Simulation summary

When NpAlGa [P6/mmm, hexagonal] (1 + 1 superlattice) is calculated with PBEsol+SOC, the total magnetic moment per atom is 1.02 μB/atom.
We ran r2SCAN on beta-Ca2SiO4 [P21/c] and found that its total magnetic moment per atom is 0.00 μB/atom.
When Ca16Sn15SbO48 [P-1, triclinic] is calculated with r²SCANh, the total magnetic moment per atom is 0.00 μB/atom.
When Ti2NbO5 [Pc] is calculated with r²SCAN+U, the total magnetic moment per atom is 0.00 μB/atom.
We ran r2SCAN on BaLaZr3Ru2SnS [P4/nmm] (remark: the magnetic order is undecided) and found that its total magnetic moment per atom is 0.00 μB/atom.
We ran r²SCANh on Ti3GeO8 [Cmmm, orthorhombic] and found that its total magnetic moment per atom is 0.00 μB/atom.
We ran MS-PBEl on FePt2Ga [P4/mmm] and found that its total magnetic moment per atom is 0.79 μB/atom.
In the lab, unstrained Mn3Ge (D0_22, I4/mmm) shows a saturation moment per atom of 0.23 μB (298 K, composition Mn3.4Ge). When D019 Mn3Ge (-0.75% uniaxial strain along [0001]) is calculated with PBEsol, the total magnetic moment per atom is 1.08 μB/atom.
When MgSc2ZrO6 [R3, rhombohedral] is calculated with r²SCANh, the total magnetic moment per atom is 0.00 μB/atom.
When Mg3Ag3Ga8 [Immm, orthorhombic] is calculated with r2SCAN, the total magnetic moment per atom is 0.00 μB/atom.
When VMnSi [P-62m, hexagonal] is calculated with r2SCAN, the total magnetic moment per atom is 0.00 μB/atom.
When CdCl2-type nickel(II) chloride [R-3m, rhombohedral] is calculated with vdW-DF-cx (remark: in its own antiferromagnetic order), the total magnetic moment per atom is 0.00 μB/atom.